Within HISS, the (11-20) surface of Co3Cu (R-3m) (6.1 Å film) (remark: doubtful: the cells may be in different spin or electronic states, so their differences needn't come from the stated change) is found to have a net spin moment of 1.48 μB/atom. Cd2Sb2O7 (Fd-3m) was studied in r²SCAN+rVV10, where its net spin moment equals 0.00 μB/atom. Ti3Ba4O10 (Fmm2, orthorhombic) was studied in r²SCAN, where its hole effective mass along the c axis equals 3.3 m_e, its effective mass of holes in the a direction equals 3.4 m_e and its hole eff. mass (b direction) equals 25 m_e. C13H16N4O2 (P-1, triclinic) was studied in r²SCAN+rVV10, where its energy separation between the two highest valence bands equals 0.01 eV. InGa3Sb4 (R3m) was studied in PBEsol, where its lowest zone-centre optic mode frequency (negative when imaginary) equals 30.34 cm⁻¹. Within r²SCAN, Ni2ScCeGe2 (P-3m1, trigonal) is found to have a density of states at the Fermi level of 0.53 per eV per atom. GaInMg2 (Fm-3m, cubic) was studied in r²SCAN, where its Ga 4p orbital occupancy per atom equals 2.6 and its occupied Ga 4p band centre relative to EF equals -3.10 eV. Within r²SCAN, SrCaYBiO6 (P-1) is found to have an E_f of -2.66 eV per atom. Within r²SCAN+U, Y5Mo2O12 (Pmn21) (at 300 K) is found to have a phonon frequency at which cumulative κ_lat reaches 50% of the total of 58 cm⁻¹ and a phonon frequency at which cumulative κ_lat reaches 90% of the total of 150 cm⁻¹. MoK2H7 (C2/c, monoclinic) was studied in r²SCAN, where its single-crystal elastic constant C46 equals -2.5 GPa. Within r²SCAN, Y2CrAuC (P4/mmm) is found to have an electric field gradient (EFG) Vzz at carbon nuclei of -2.80 ×10²¹ V/m² and an EFG asymmetry parameter η at the C site of 0.00. C9H18Cl4N3O2P3 (P-1, triclinic) was studied in r²SCAN+rVV10, where its C 2p orbital occupancy per atom equals 3.1, its mean energy of the filled carbon 2p states measured from the valence band edge equals -3.27 eV, its H 1s orbital occupancy per atom equals 0.8, its mean energy of the filled hydrogen 1s states measured from the valence band edge equals -3.78 eV, its P 3p orbital occupancy per atom equals 1.5 and its mean energy of the filled phosphorus 3p states measured from the valence band edge equals -5.74 eV.